Formula & Symmetry & Method & Result & experimental value \\
\hline
PbSb4S7 & P21/m & r2SCAN+rVV10 & energy above hull 9 meV/atom; cohesive energy 3.36 eV/atom; density 5.08 g/cm³; formation energy with spin-orbit coupling -0.348 eV/atom & - \\
C$_{11}$H$_{12}$N$_{4}$O$_{8}$Zn$_{2}$ & P-1 & r2SCAN+rVV10 & energy above hull 159 meV/atom; cohesive energy 4.86 eV/atom; density 2.22 g/cm³ & - \\
K$_{4}$RhSbCl$_{12}$ & P4/mmm & r2SCAN+rVV10 & energy above hull 0.0 meV/atom; cohesive energy 3.16 eV/atom; density 2.87 g/cm³; formation energy with spin-orbit coupling -1.595 eV/atom & - \\
KSbBr$_{2}$F$_{4}$ & P4$_{2}$/m & DFT (r2SCAN) & energy above hull 26 meV/atom; cohesive energy 3.32 eV/atom; density 3.14 g/cm³; formation energy with spin-orbit coupling -2.116 eV/atom & - \\
Ba$_{3}$AsN & Pnma & r2SCAN+rVV10 & energy above hull 26 meV/atom; cohesive energy 3.95 eV/atom; density 5.38 g/cm³ & - \\
Cs$_{2}$NaTlAs$_{2}$ & Ibam & r2SCAN+rVV10 & energy above hull 0.0 meV/atom; cohesive energy 2.41 eV/atom; density 5.31 g/cm³; formation energy with spin-orbit coupling -0.550 eV/atom & - \\
Cs$_{3}$KCr$_{2}$Br$_{9}$ & P-3m1 & r2SCAN+U+rVV10 & energy above hull 45 meV/atom; density 4.25 g/cm³ & - \\
FrK$_{4}$F$_{5}$ & C2/m & DFT (r2SCAN) & energy above hull 29 meV/atom; density 3.78 g/cm³; formation energy with spin-orbit coupling -2.868 eV/atom & - \\
TlCl & Cmcm & r2SCAN+rVV10 & energy above hull 14 meV/atom; cohesive energy 3.03 eV/atom; density 6.78 g/cm³; formation energy with spin-orbit coupling -1.115 eV/atom & TlCl (Pm-3m): cohesive energy = 2.6 eV per atom; TlCl (cubic, Pm-3m): density = 7.004 g/cm³, formation enthalpy = -204 kJ/mol (298 K) \\
C$_{7}$H$_{3}$Cl$_{2}$NO & P-1 & r2SCAN+rVV10 & energy above hull 298 meV/atom; cohesive energy 5.20 eV/atom; density 1.78 g/cm³ & - \\
HgC$_{2}$NH$_{8}$Br$_{3}$ & P2$_{1}$/m & r2SCAN+rVV10 & energy above hull 30 meV/atom; cohesive energy 3.34 eV/atom; density 3.78 g/cm³; formation energy with spin-orbit coupling -0.403 eV/atom & - \\
ScThI$_{6}$ & P-31m & r2SCAN+rVV10 & energy above hull 10 meV/atom; cohesive energy 3.80 eV/atom; density 5.11 g/cm³; formation energy with spin-orbit coupling -1.373 eV/atom & - \\
MgCrP$_{2}$O$_{7}$ & P-1 & r2SCAN+U & energy above hull 41 meV/atom; density 3.21 g/cm³ & - \\
Se$_{2}$S & P1 & r2SCAN+rVV10 & energy above hull 59 meV/atom; cohesive energy 2.77 eV/atom; density 3.58 g/cm³ & - \\
Rb$_{2}$Cu$_{2}$CdCl$_{6}$ & C2/m & r2SCAN+rVV10 & energy above hull 44 meV/atom; cohesive energy 3.19 eV/atom; density 3.62 g/cm³ & - \\
Na3Th(PO4)(P2O7) & P-1 & DFT (r2SCAN) & energy above hull 0.0 meV/atom; cohesive energy 5.58 eV/atom; density 4.17 g/cm³; formation energy with spin-orbit coupling -2.768 eV/atom & - \\